Calculations on molybdenum cobalt germanide (MoCoGe) (space group No. 62) with DFT (PBEsol) yield a volume of the unit cell of 156.9 Å³, a number of atoms in the cell of 12 and a volume per atom of 13.07 Å³. With DFT (PBEsol), we obtain for GeO2 (space group P63/mmc) a volume of the unit cell (Z = 4) of 257.5 Å³. Calculations on lutetium scandium aluminum oxide (Lu2ScAlO6) (space group No. 12) with HSE06 hybrid DFT yield a volume of the unit cell (20 atoms) of 221.5 Å³. Calculations on zinc gallium aluminum sulfide (ZnGaAlS4) (space group No. 82) with HISS yield a volume of the unit cell (14 atoms) of 291.3 Å³. Calculations on SrSn2 (space group R-3m) with r2SCAN meta-GGA yield a volume of the unit cell (hexagonal axes) of 612.4 Å³ and a number of atoms in the cell of 18. With DFT (PBE), we obtain for Ge1 Mg1 O4 Zn2 (space group No. 8) a volume of the unit cell of 204.6 Å³ and a number of atoms in the cell of 16. Calculations on Na5 O9 Si2 Ta1 (space group No. 99) with r2SCAN meta-GGA yield a volume of the unit cell (Z = 1) of 222.9 Å³. Calculations on Y2Ge5 (space group Pmmn) with r2SCAN meta-GGA yield a volume of the unit cell (14 atoms) of 294.3 Å³. Calculations on Ba3SrTa2O9 (space group P63/m) with r2SCAN meta-GGA yield a volume of the unit cell of 495.6 Å³, a number of atoms in the cell of 30 and a volume per atom of 16.52 Å³. Calculations on intermetallic ZrNi2Sn (space group No. 225) with DFT (PBEsol) yield a volume of the unit cell (16 atoms) of 241.7 Å³. With MACE-MPA-0 (machine-learned potential), we obtain for La2Ga2ZnCd (space group P-3m1) a volume of the unit cell of 290.3 Å³ and a number of formula units Z of 2. With MACE-MPA-0 (machine-learned potential), we obtain for Au7Cu2 (space group C2/m) a volume of the unit cell (18 atoms) of 303.8 Å³. Calculations on zirconium molybdenum nitride (ZrMoN2) (space group No. 187) with PET-OMat-S (machine-learned potential) yield a volume of the unit cell (4 atoms) of 43.78 Å³. With r2SCAN meta-GGA, we obtain for intermetallic Y4PtNi3 (space group No. 139) a volume of the unit cell of 630.2 Å³, a number of atoms in the cell of 32 and a volume per atom of 19.69 Å³. With r2SCAN meta-GGA, we obtain for intermetallic TaAg5Zn4 (space group No. 123) a volume of the unit cell (10 atoms) of 158.9 Å³ and a volume per atom of 15.89 Å³. Calculations on Sc2BiAlO6 (space group P-6m2) with SevenNet-0 (machine-learned potential) yield a volume of the unit cell of 132.2 Å³ and a number of formula units Z of 1.